Simulation summary

| Crystal | Space group | Functional | Result |
|---|---|---|---|
| orthorhombic cesium lead chloride | Imma | r2SCAN+rVV10 | unit cell volume 696.2 Å³; number of formula units Z 4 |
| HfZrB4 | P6/mmm | hybrid DFT (HSE06) | unit cell volume 60.05 Å³; number of formula units Z 1 |
| monoclinic PbCd$_{3}$Zn$_{2}$Se$_{6}$ | Cm | HISS | unit cell volume 647.1 Å³; number of atoms in the cell 24 |
| simple cubic germanium | - | DFT (r2SCAN) | unit cell volume 19.17 Å³; number of atoms in the cell 1 |
| Zn2SnPbSb4 | I-4 | DFT (r2SCAN) | unit cell volume (16 atoms) 516.4 Å³; volume per atom 32.27 Å³ |
| Na2HgBr2Cl2 | Cmmm | PET-OMAD-S+D3(BJ) (machine-learned potential) | unit cell volume (Z = 2) 346.4 Å³ |
| orthorhombic TaTi$_{3}$C$_{4}$ | Cmmm | SCAN+rVV10 | unit cell volume 165.2 Å³; number of atoms in the cell 16 |
| orthorhombic Y$_{2}$GaAlN$_{4}$ | Cmmm | DFT (LDA) | unit cell volume 192.8 Å³; number of formula units Z 2 |
| tetragonal V$_{3}$MoRu$_{2}$ | P4/mmm | DFT (r2SCAN) | unit cell volume (6 atoms) 81.91 Å³; volume per atom 13.65 Å³ |
| kawazulite (Bi$_{2}$Te$_{2}$Se) | - | r2SCAN+rVV10 | unit cell volume (hexagonal axes) 495.9 Å³; number of formula units Z 3; volume per atom 33.06 Å³ |
| NbPd | P4/mmm | DFT (r2SCAN) | unit cell volume (Z = 1) 32.18 Å³; volume per atom 16.09 Å³ |
| AlV2O4 | I41/amd | DFT (r2SCAN) | unit cell volume 280.3 Å³; number of atoms in the cell 28; volume per atom 10.01 Å³ |
| triclinic La$_{2}$Y$_{2}$Hf$_{3}$O$_{12}$ | P-1 | hybrid DFT (HSE06) | unit cell volume 264.9 Å³; number of atoms in the cell 19 |
| C5H4N2Se2 | P21/m | rVV10 | unit cell volume (26 atoms) 312.8 Å³; volume per atom 12.03 Å³ |
| tetragonal lanthanum oxyiodide | P4/nmm | PET-MAD-S 1.6+D3(BJ) (machine-learned potential) | unit cell volume (6 atoms) 153.9 Å³; volume per atom 25.65 Å³ |
| monoclinic Sc$_{3}$AlO$_{6}$ | Cm | MACE-MPA-0 (machine-learned potential) | unit cell volume 230.5 Å³; number of atoms in the cell 20; volume per atom 11.53 Å³ |
| tetragonal AgGaSnS$_{4}$ | I-4 | r2SCANh | unit cell volume 339.2 Å³; number of formula units Z 2 |
| monoclinic PdP$_{4}$ | P2$_{1}$/c | DFT (r2SCAN) | unit cell volume (Z = 2) 169.9 Å³ |
| rhombohedral HfTa$_{2}$MoC$_{4}$ | R3m | DFT-PBEsol | unit cell volume (hexagonal axes) 264.5 Å³; number of atoms in the cell 24 |
| brownmillerite Sr2In2O5 | Ima2 | HSEsol | unit cell volume 544.3 Å³; number of atoms in the cell 36 |
| orthorhombic La$_{2}$Co$_{5}$Ga$_{4}$ | Fmmm | DFT (r2SCAN) | unit cell volume 755.9 Å³; number of formula units Z 4 |
| orthorhombic calcium hydride fluoride | Pmc2$_{1}$ | DFT (r2SCAN) | unit cell volume 145.5 Å³; number of formula units Z 4 |
| monoclinic Hg$_{2}$Zn$_{3}$Te$_{2}$SSe$_{2}$ | Cm | PET-OMat-S (machine-learned potential) | unit cell volume 559.7 Å³; number of formula units Z 2; volume per atom 27.99 Å³ |
| hexagonal NaHoGa$_{4}$ | P-6m2 | DFT (r2SCAN) | unit cell volume (Z = 1) 116.5 Å³ |
| monoclinic SnGe$_{5}$N$_{8}$ | Pm | DFT-PBEsol | unit cell volume 182.3 Å³; number of atoms in the cell 14 |
| cubic BaCu$_{3}$Ru$_{4}$O$_{12}$ | Im-3 | DFT-PBE | unit cell volume (Z = 2) 429.3 Å³; volume per atom 10.73 Å³ |
| orthorhombic barium monosilicide | Cmcm | r2SCAN+rVV10 | unit cell volume 248.6 Å³; number of formula units Z 4 |
| tetragonal La$_{2}$Cr$_{4}$Si$_{3}$GeC$_{2}$ | I4mm | MACE-MPA-0 (machine-learned potential) | unit cell volume (24 atoms) 356.9 Å³ |
| orthorhombic bismuth tantalate | Cmmm | DFT-PBE | unit cell volume 174.5 Å³; number of formula units Z 2; volume per atom 14.54 Å³ |
| trigonal Sc$_{2}$PbB$_{3}$ | P-3m1 | r2SCAN+rVV10 | unit cell volume 167.2 Å³; number of atoms in the cell 12 |
| hexagonal ScAl$_{3}$O$_{6}$ | P-6m2 | DFT-PBEsol | unit cell volume (10 atoms) 101.4 Å³ |
| orthorhombic RhAu | Fddd | PET-OMat-S (machine-learned potential) | unit cell volume (Z = 8) 255.8 Å³ |